First-principles data

monoclinic InAu<sub>6</sub>Ag<sub>2</sub> [C2/m] | r²SCAN | real part ε<sub>1</sub> of the complex permittivity for 633 nm light -15 | ε<sub>2</sub> at 633 nm 4.7